Computed values

PET-OMat-S (machine-learned potential) gives Ta6Ge2P (P-62m) a heat of formation of -0.5 eV per atom.
r2SCAN gives PdMn3As (P-4m2) a heat of formation of 0.0 eV per atom.
r2SCAN gives Sn4Ir2Ba3 (C2/m) a heat of formation of -0.6 eV per atom.
r2SCAN predicts that GaMnTi (I4mm) has a heat of formation of -0.2 eV per atom.
r2SCAN gives lutetium orthovanadate (LuVO4) (Cmcm) a heat of formation of -3.2 eV per atom.
r2SCAN gives CsRbLi2SiO4 (P-1) a heat of formation of -2.4 eV per atom.
r2SCAN gives Ir3ScB2 (P-62m) a heat of formation of -0.7 eV per atom.
r2SCAN gives Ta5HfC4 (C2/m) a heat of formation of -0.7 eV per atom.